Computed values

- TaCo3Ga2 (P-3m1, no. 164): r2SCAN+SOC spin-only magnetisation 0.32 T
- Sr2C3 (Fdd2, no. 43): r2SCAN+SOC VB spin splitting 0.00 meV, spin splitting of the conduction band 0.00 meV
- LaFe (Fmmm, no. 69): r2SCAN+rVV10 formation energy per atom 0.23 eV/atom
- ZnHfF6 (Fm-3m): DFT-r2SCAN (remark: has imaginary modes; without LO-TO splitting) maximum zone-center phonon frequency (no LO-TO splitting) 675 cm-1